Calculated properties

r²SCAN+rVV10 run on KMo3S3 [P63/m] finished: Im ε_inter at ħω = 0.5 eV = 0.00, Im ε_inter at ħω = 0.75 eV = 0.00, Im ε_inter at ħω = 1 eV = 0.00, Im ε_inter at ħω = 1.25 eV = 0.03, Im ε_inter at ħω = 1.5 eV = 2.2, Im ε_inter at ħω = 2 eV = 3.3
DFT-r2SCAN run on La₆CoIn₂C [R-3] finished: Im ε_inter at ħω = 0.5 eV = 43, Im ε_inter at ħω = 0.75 eV = 45, Im ε_inter at ħω = 1 eV = 35, Im ε_inter at ħω = 1.25 eV = 26, Im ε_inter at ħω = 1.5 eV = 20, Im ε_inter at ħω = 2 eV = 20
DFT-r2SCAN run on Ag2ZnGa [P4/mmm] finished: Im ε_inter at ħω = 3 eV = 8.3, Im ε_inter at ħω = 5 eV = 2.7
DFT-r2SCAN run on ScMg₂CBi [P4/mmm] finished: Im ε_inter at ħω = 0.5 eV = 6.2, Im ε_inter at ħω = 0.75 eV = 6.4, Im ε_inter at ħω = 1 eV = 6.6, Im ε_inter at ħω = 1.25 eV = 10, Im ε_inter at ħω = 1.5 eV = 18, Im ε_inter at ħω = 2 eV = 22
DFT-r2SCAN run on Pd₈Sn₂As [P4/mmm] finished: Im ε_inter at ħω = 0.5 eV = 37, Im ε_inter at ħω = 0.75 eV = 39, Im ε_inter at ħω = 1 eV = 59, Im ε_inter at ħω = 1.25 eV = 49, Im ε_inter at ħω = 1.5 eV = 39, Im ε_inter at ħω = 2 eV = 27
DFT-r2SCAN run on Zn₁₂In [I4/mmm] finished: Im ε_inter at ħω = 3 eV = 7.1, Im ε_inter at ħω = 5 eV = 1.6
DFT-r2SCAN run on NaIn [Fd-3m] finished: Im ε_inter at ħω = 3 eV = 12, Im ε_inter at ħω = 5 eV = 2.1
DFT-r2SCAN run on ScAu₂Zn₃ [P6/mmm] finished: Im ε_inter at ħω = 0.5 eV = 97, Im ε_inter at ħω = 0.75 eV = 83, Im ε_inter at ħω = 1 eV = 54, Im ε_inter at ħω = 1.25 eV = 23, Im ε_inter at ħω = 1.5 eV = 16, Im ε_inter at ħω = 2 eV = 12
DFT-r2SCAN run on MoRuP [P-62m] finished: Im ε_inter at ħω = 0.5 eV = 52, Im ε_inter at ħω = 0.75 eV = 37, Im ε_inter at ħω = 1 eV = 35, Im ε_inter at ħω = 1.25 eV = 38, Im ε_inter at ħω = 1.5 eV = 44, Im ε_inter at ħω = 2 eV = 32
DFT-r2SCAN run on Ca3Au2Al4 [C2/m] finished: Im ε_inter at ħω = 3 eV = 7.1, Im ε_inter at ħω = 5 eV = 5.1
DFT-r2SCAN run on Sc2MgO [R3m] finished: Im ε_inter at ħω = 0.5 eV = 81, Im ε_inter at ħω = 0.75 eV = 36, Im ε_inter at ħω = 1 eV = 30, Im ε_inter at ħω = 1.25 eV = 22, Im ε_inter at ħω = 1.5 eV = 17, Im ε_inter at ħω = 2 eV = 12
DFT-r2SCAN run on SrCa₂Mg₃ [P4/mmm] finished: Im ε_inter at ħω = 3 eV = 5.2, Im ε_inter at ħω = 5 eV = 1.8
r²SCAN+rVV10 run on Cs₃Ag₂SrBr₉ [P-3m1] finished: Im ε_inter at ħω = 3 eV = 0.05, Im ε_inter at ħω = 5 eV = 0.54
DFT-r2SCAN run on SrAgZnSn₂ [I-4m2] finished: Im ε_inter at ħω = 0.5 eV = 11, Im ε_inter at ħω = 0.75 eV = 16, Im ε_inter at ħω = 1 eV = 11, Im ε_inter at ħω = 1.25 eV = 22, Im ε_inter at ħω = 1.5 eV = 21, Im ε_inter at ħω = 2 eV = 16
DFT-r2SCAN run on Ca₆InO₈ [Fm-3m] finished: Im ε_inter at ħω = 0.5 eV = 2.1, Im ε_inter at ħω = 0.75 eV = 1.4, Im ε_inter at ħω = 1 eV = 1.7, Im ε_inter at ħω = 1.25 eV = 0.34, Im ε_inter at ħω = 1.5 eV = 0.31, Im ε_inter at ħω = 2 eV = 0.45
DFT-r2SCAN run on Sc₂MgAu₂Zn₂Al [P-4m2] finished: Im ε_inter at ħω = 3 eV = 13, Im ε_inter at ħω = 5 eV = 8.0
DFT-r2SCAN run on LaCu2Al2 [I4/mmm] finished: Im ε_inter at ħω = 3 eV = 10, Im ε_inter at ħω = 5 eV = 7.8
DFT-r2SCAN run on Mo₅C₂ [C2/c] finished: Im ε_inter at ħω = 0.5 eV = 107, Im ε_inter at ħω = 0.75 eV = 72, Im ε_inter at ħω = 1 eV = 51, Im ε_inter at ħω = 1.25 eV = 37, Im ε_inter at ħω = 1.5 eV = 31, Im ε_inter at ħω = 2 eV = 29
DFT-r2SCAN run on MgGaAl₆ [Amm2] finished: Im ε_inter at ħω = 0.5 eV = 184, Im ε_inter at ħω = 0.75 eV = 143, Im ε_inter at ħω = 1 eV = 60, Im ε_inter at ħω = 1.25 eV = 36, Im ε_inter at ħω = 1.5 eV = 32, Im ε_inter at ħω = 2 eV = 32
DFT-r2SCAN run on Nb₅Ge₃ [P6₃/mcm] finished: Im ε_inter at ħω = 0.5 eV = 78, Im ε_inter at ħω = 0.75 eV = 60, Im ε_inter at ħω = 1 eV = 40, Im ε_inter at ħω = 1.25 eV = 32, Im ε_inter at ħω = 1.5 eV = 30, Im ε_inter at ħω = 2 eV = 26
DFT-r2SCAN run on Zr2ZnB2 [Cmmm] finished: Im ε_inter at ħω = 0.5 eV = 22, Im ε_inter at ħω = 0.75 eV = 20, Im ε_inter at ħω = 1 eV = 20, Im ε_inter at ħω = 1.25 eV = 21, Im ε_inter at ħω = 1.5 eV = 19, Im ε_inter at ħω = 2 eV = 18
DFT-r2SCAN run on hcp Ag [P63/mmc] finished: Im ε_inter at ħω = 0.5 eV = 0.01, Im ε_inter at ħω = 0.75 eV = 0.03, Im ε_inter at ħω = 1 eV = 0.05, Im ε_inter at ħω = 1.25 eV = 0.15, Im ε_inter at ħω = 1.5 eV = 1.1, Im ε_inter at ħω = 2 eV = 1.8
DFT-r2SCAN run on Hf3Co2Ru [P4/mmm] finished: Im ε_inter at ħω = 0.5 eV = 47, Im ε_inter at ħω = 0.75 eV = 24, Im ε_inter at ħω = 1 eV = 17, Im ε_inter at ħω = 1.25 eV = 15, Im ε_inter at ħω = 1.5 eV = 16, Im ε_inter at ħω = 2 eV = 16
DFT-r2SCAN run on BaPd₂SnSb [P2₁/m] finished: Im ε_inter at ħω = 3 eV = 5.4, Im ε_inter at ħω = 5 eV = 7.1
DFT-r2SCAN run on ScPdAg [Cmcm] finished: Im ε_inter at ħω = 3 eV = 11, Im ε_inter at ħω = 5 eV = 9.7
DFT-r2SCAN run on NiAs-type vanadium phosphide finished: Im ε_inter at ħω = 0.5 eV = 36, Im ε_inter at ħω = 0.75 eV = 37, Im ε_inter at ħω = 1 eV = 32, Im ε_inter at ħω = 1.25 eV = 32, Im ε_inter at ħω = 1.5 eV = 29, Im ε_inter at ħω = 2 eV = 18
DFT-r2SCAN run on Ba2InO4 [I4/mmm] finished: Im ε_inter at ħω = 3 eV = 0.02, Im ε_inter at ħω = 5 eV = 0.56
DFT-r2SCAN run on La₂Ru₁₂Si₇ [P-6] finished: Im ε_inter at ħω = 3 eV = 15, Im ε_inter at ħω = 5 eV = 8.4
DFT-r2SCAN run on RhIrPt₂ [R3m] finished: Im ε_inter at ħω = 0.5 eV = 200, Im ε_inter at ħω = 0.75 eV = 125, Im ε_inter at ħω = 1 eV = 76, Im ε_inter at ħω = 1.25 eV = 46, Im ε_inter at ħω = 1.5 eV = 33, Im ε_inter at ħω = 2 eV = 28
DFT-r2SCAN run on Y₃RhCu₂ [P4/mmm] finished: Im ε_inter at ħω = 3 eV = 7.8, Im ε_inter at ħω = 5 eV = 9.6
DFT-r2SCAN run on Sr₂Ag₃Al₄Si [P-4m2] finished: Im ε_inter at ħω = 3 eV = 13, Im ε_inter at ħω = 5 eV = 4.6
DFT-r2SCAN run on ordered Ti₂Ga₀.₅Al₀.₅ [C2/m] finished: Im ε_inter at ħω = 3 eV = 18, Im ε_inter at ħω = 5 eV = 7.9